Task: estimate the DFT-PBEsol result for Cs2PdC2 [P-3m1].
Answer: unit cell volume 141.8 Å³, number of formula units Z 1 and volume per atom 28.37 Å³

Q: What does MACE-MPA-0 (machine-learned potential) give for NbMoAs4 [P2/m]?
A: The unit cell volume (Z = 2) is 210.6 Å³.

Task: estimate the mBEEF result for La2Co4GeSb3 [P-4m2].
Answer: unit cell volume 186.6 Å³ and number of atoms in the cell 10

Task: estimate the HSE06+D3(BJ) result for CAl4I6O [R3m].
Answer: unit cell volume (hexagonal axes) 1188 Å³ and number of atoms in the cell 36

Q: What does DFT (r2SCAN) give for LaCuP2 [Fmm2]?
A: The unit cell volume (Z = 8) is 613.1 Å³.

Q: What does r2SCAN+U give for LiNiMnO4 [Imma]?
A: The unit cell volume is 266.6 Å³ and the number of atoms in the cell is 28.

Task: estimate the DFT-PBE result for Li2GaAlO4 [C2/m].
Answer: unit cell volume (16 atoms) 139.7 Å³ and volume per atom 8.733 Å³

Q: What does DFT (LDA) give for NaLi2S9 [Imm2]?
A: The unit cell volume is 443.8 Å³, the number of formula units Z is 2 and the volume per atom is 18.49 Å³.